Compound  Space group  Functional  Result
AgGaP₂Se₆  Pbca, orthorhombic  r²SCAN+rVV10  valence-band density-of-states effective mass 2.7 m0; effective density of states at the valence band edge at room temperature 1.1e+20 per cm³; energy separation ΔE to the next valence band 0.00 eV
Bi2Se2S  Pnma  r²SCAN+rVV10  valence-band density-of-states effective mass 1.5 m0; effective density of states at the valence band edge at room temperature 4.6e+19 per cm³; energy separation ΔE to the next valence band 0.10 eV
C₄H₈CdO₆  P2₁/c, monoclinic  r²SCAN+rVV10  valence-band density-of-states effective mass 6.1 m0; effective density of states at the valence band edge at room temperature 3.8e+20 per cm³; energy separation ΔE to the next valence band 0.00 eV
Cd₂I₃Br  Pmm2, orthorhombic  r²SCAN+rVV10  valence-band density-of-states effective mass 2.8 m0; effective density of states at the valence band edge at room temperature 1.2e+20 per cm³; energy separation ΔE to the next valence band 0.03 eV
InHfF5  Immm  r²SCAN+rVV10  valence-band density-of-states effective mass 11 m0; effective density of states at the valence band edge at room temperature 9e+20 per cm³; energy separation ΔE to the next valence band 2.00 eV
BaAg₂OsBr₈  P1̄, triclinic  r²SCAN+rVV10  valence-band density-of-states effective mass 4.6 m0; effective density of states at the valence band edge at room temperature 2.5e+20 per cm³; energy separation to the next valence band of the same spin 0.23 eV
C₈H₁₈N₂O₁₂Se₂V₂  P1̄, triclinic  r²SCAN+U+rVV10  valence-band density-of-states effective mass 14 m0; effective density of states at the valence band edge at room temperature 1.3e+21 per cm³; energy separation to the next valence band of the same spin 1.42 eV
orthorhombic silicon diarsenide  -  r²SCAN+rVV10  valence-band density-of-states effective mass 0.61 m0; effective density of states at the valence band edge at room temperature 1.2e+19 per cm³; energy separation ΔE to the next valence band 0.27 eV
Ge3S2Cl2  C2/m  r²SCAN+rVV10  valence-band density-of-states effective mass 2.2 m0; effective density of states at the valence band edge at room temperature 8.1e+19 per cm³; energy separation ΔE to the next valence band 0.81 eV
LiSbBr4  P2/m  r²SCAN+rVV10  valence-band density-of-states effective mass 1.2 m0; effective density of states at the valence band edge at room temperature 3.4e+19 per cm³; energy separation ΔE to the next valence band 0.73 eV
C₂H₃CuN₄S  P2₁/c, monoclinic  r²SCAN+rVV10  valence-band density-of-states effective mass 2.3 m0; effective density of states at the valence band edge at room temperature 8.8e+19 per cm³; energy separation ΔE to the next valence band 0.03 eV
MgBrCl  P21/m  r²SCAN+rVV10  valence-band density-of-states effective mass 3.6 m0; effective density of states at the valence band edge at room temperature 1.7e+20 per cm³; energy separation ΔE to the next valence band 0.00 eV
ScI₂Cl  C2/m, monoclinic  r²SCAN+rVV10  valence-band density-of-states effective mass 0.96 m0; effective density of states at the valence band edge at room temperature 2.4e+19 per cm³; energy separation ΔE to the next valence band 0.45 eV
SiNCl  Pca2₁, orthorhombic  r²SCAN+rVV10  valence-band density-of-states effective mass 3.9 m0; effective density of states at the valence band edge at room temperature 2e+20 per cm³; energy separation ΔE to the next valence band 0.12 eV
C12H12HoNaO12  C2221  r²SCAN+rVV10  valence-band density-of-states effective mass 5.5 m0; effective density of states at the valence band edge at room temperature 3.3e+20 per cm³; energy separation ΔE to the next valence band 0.28 eV
YTeCl  Pmmn, orthorhombic  r²SCAN+rVV10  valence-band density-of-states effective mass 0.97 m0; effective density of states at the valence band edge at room temperature 2.4e+19 per cm³; energy separation ΔE to the next valence band 0.66 eV